{"compound": "KCN", "space_group": "Pmmn", "method": "DFT (r2SCAN)", "highest polar longitudinal frequency [cm-1]": 2143}
{"compound": "NiIrPt", "space_group": "P4mm", "method": "DFT (r2SCAN)", "largest spin moment within a sphere [μB]": 1.00}
{"compound": "Ga5As4Sb", "space_group": "I-4", "method": "PET-OMat-S (machine-learned potential)", "remark": "without LO-TO splitting", "highest zone-center phonon frequency [cm⁻¹]": 247}
{"compound": "Zr3CoIr2Al3", "space_group": "P-62m", "method": "r2SCAN with spin–orbit coupling", "orbital moments (spins along [210], Co) [μB]": 0.043}
{"compound": "NiPdZn10", "space_group": "Imm2", "method": "DFT (r2SCAN)", "volume [Å³ per atom]": 13.5}
{"compound": "NiTh5Se4", "space_group": "I4/m", "method": "r2SCAN+rVV10", "mean Bader basin volume (Ni) [Å³]": 25.8, "mean Bader basin volume (Th) [Å³]": 24.3, "mean Bader basin volume (Se) [Å³]": 28.0}
{"compound": "La(SeO3)F", "space_group": "P21/c", "method": "hybrid DFT (HSE06)", "calculated least direct gap [eV]": 5.46, "calculated band gap with spin-orbit coupling [eV]": 5.39}
{"compound": "Ni(IO3)2", "space_group": "P21", "method": "DFT (r2SCAN)", "formation energy [eV per atom]": -0.53, "experiment": "Ni(IO3)2 (phase not stated): formation enthalpy -116.9 kcal/mol (298 K)"}
{"compound": "WRuRhPt", "space_group": "Pmmm", "method": "DFT (r2SCAN)", "density [g/cm³]": 16.80, "mean distance to the nearest neighbour [Å]": 2.696, "lattice constant a [Å]": 3.778, "lattice constant b [Å]": 3.848, "lattice constant c [Å]": 3.963, "mean distance from the W site to its 12 nearest neighbours [Å]": 2.732}
{"compound": "Ag3ZrTe4", "space_group": "P-43m", "method": "r2SCAN+rVV10", "nearest neighbours (Ag–Te) [Å]": 2.76, "nearest neighbours (Zr–Te) [Å]": 2.81}
{"compound": "Ti3Ta3Ge4", "space_group": "Amm2", "method": "DFT (r2SCAN)", "absorption of a small sphere in water (400 to 700 nm) [μm²/μm³]": 14, "absorption of a small sphere in water (700 to 1350 nm) [μm²/μm³]": 4.9}
{"compound": "Ge2TeSe", "space_group": "Pmc21", "method": "r2SCAN+rVV10", "distance to the next valence band [eV]": 0.00}
{"compound": "SnB4O7", "space_group": "Pmn21", "method": "DFT (r2SCAN)", "volume [Å³ per atom]": 8.5}
{"compound": "BaIrSi", "space_group": "P4/nmm", "method": "r2SCAN+rVV10", "layer strain when freed [%]": 0.0, "layer spacing in the crystal [Å]": 9.80, "shortest contact between layers [Å]": 4.98}
{"compound": "SrCuAs2O7", "space_group": "P21/c", "system": "neutral vacant Sr site (VSr), μ_Sr at the Sr-rich limit", "method": "DFT (r2SCAN)", "unrelaxed formation energy [eV]": 11.88, "change of net moment [μB]": 2}
{"compound": "Cd2FeHgTe4", "space_group": "Pmm2", "system": "+1.5% uniaxial strain along [010]", "method": "hybrid DFT (HSE06)", "longest distance from Hg to its first shell of neighbours [Å]": 2.848, "mean transverse strain [%]": -0.491}
{"compound": "AgGa5Te8", "space_group": "P-42m", "method": "hybrid DFT (HSE06)", "calculated least direct gap [eV]": 1.08}
{"compound": "KCd4As3", "space_group": "R-3m", "method": "r2SCAN with spin–orbit coupling", "remark": "The undoped crystal's own electrons and holes change the coefficient by 10 μV/K or more up to 10¹⁹ per cm³ at 300 K, up to 10²⁰ at 600 K and up to 10²⁰ at 900 K, and the second set's often at heavier doping and lower temperature too. Those values, of which some even have their sign reversed, hang on the gap, and on giving electrons and holes the same relaxation time. r2SCAN usually makes a gap too narrow", "undoped Seebeck coefficient (a, 300 K) [μV/K]": -114, "undoped Seebeck coefficient (a, 600 K) [μV/K]": -92, "undoped Seebeck coefficient (a, 900 K) [μV/K]": -79, "undoped Seebeck coefficient (c, 300 K) [μV/K]": 188, "undoped Seebeck coefficient (c, 600 K) [μV/K]": 191, "undoped Seebeck coefficient (c, 900 K) [μV/K]": 170}
{"compound": "strontium gallate (SrGa2O4)", "space_group": "I-42d", "method": "DFT (r2SCAN)", "electron density of states mass [m_e]": 0.35, "effective density of conduction states at 300 K [per cm³]": 5.3e+18, "distance to the next conduction band [eV]": 2.32, "hole mass [m_e]": 6.2, "hole density of states mass [m_e]": 11, "effective density of valence states at 300 K [per cm³]": 9.3e+20}
{"compound": "Pmc21 ScAlN2(110) [wurtzite (10-10)] deposited on I-42d AgInSe2(110)", "method": "r2SCAN+rVV10", "work of separation [J/m²]": 1.22, "shortest distance across [Å]": 2.11, "interface dipole [eV]": -1.50}
{"compound": "hexagonal close-packed rhenium", "method": "DFT (r2SCAN)", "interband ε2 (0.5 eV)": 83, "interband ε2 (0.75 eV)": 40, "interband ε2 (1 eV)": 29, "interband ε2 (1.25 eV)": 23, "interband ε2 (1.5 eV)": 22, "interband ε2 (2 eV)": 22}
{"compound": "Sr5InGe2", "space_group": "I4/mcm", "method": "DFT (r2SCAN)", "remark": "metallic, and in good metals electrons carry most of the heat", "bulk over shear modulus": 1.50, "longitudinal sound speed [km/s]": 3.70, "transverse sound speed [km/s]": 2.20, "mean sound speed [km/s]": 2.43, "Debye temperature [K]": 221, "minimum lattice thermal conductivity [W/(m K)]": 0.42}
{"compound": "BaF4", "space_group": "P21/m", "method": "hybrid DFT (HSE06)", "calculated band gap with spin-orbit coupling [eV]": 3.12}
{"compound": "CaB2HfO6", "space_group": "R-3c", "method": "hybrid DFT (HSE06)", "calculated band gap [eV]": 6.99}
{"compound": "Ru2TiAl", "space_group": "P4/mmm", "method": "DFT (r2SCAN)", "resistivity times mean free path along worst axis [×10⁻¹⁶ Ω m²]": 10.5}
{"compound": "TaNb2Ru5", "space_group": "Pbam", "method": "DFT (r2SCAN)", "elastic constant (C44) [GPa]": 123, "elastic constant (C55) [GPa]": 124, "elastic constant (C66) [GPa]": 85.1}
{"compound": "WRh2Zn", "space_group": "P4/mmm", "system": "(001) face", "method": "the study of adsorption in HSE06 (starting from r2SCAN's structures)", "adsorption energy of H by HSE06 [eV]": -0.50, "adsorption energy of CO by HSE06 [eV]": -1.471, "adsorption energy of H less that of CO by HSE06 [eV]": 0.97}
{"compound": "CaPbMn2F8", "space_group": "Cmmm", "method": "hybrid DFT (HSE06)", "sizes of the largest moments within atomic spheres (Mn) [μB]": 4.24}
{"compound": "CaBe2Ge2-type SrPt2As2", "method": "DFT (r2SCAN)", "nearest neighbours (Pt–As) [Å]": 2.51, "nearest neighbours (Sr–As) [Å]": 3.33}
{"compound": "NaYSe2", "space_group": "R-3m", "method": "r2SCAN+rVV10", "formation energy [eV per atom]": -2.00}
{"compound": "CoNiSi4", "space_group": "R-3m", "method": "DFT (r2SCAN)", "quadrupole coupling size (Ni) [MHz]": 3.34, "highest NQR line (Ni) [MHz]": 1.67}
{"compound": "La3Bi2S", "space_group": "P-3m1", "method": "r2SCAN+rVV10", "elastic constant (C11) [GPa]": 104, "elastic constant (C12) [GPa]": 33.3, "elastic constant (C13) [GPa]": 47.4, "elastic constant (C33) [GPa]": 88.6, "elastic constant (C44) [GPa]": 52.2, "elastic constant (C14) [GPa]": 19.8}